Computed values

CsRbF2 (Fm-3m) by r²SCAN+rVV10 => volume of the unit cell 337.3 Å³, number of formula units Z 4
HgB2CSi (Pmn21) by GGA-PBEsol => volume of the unit cell (10 atoms) 134.7 Å³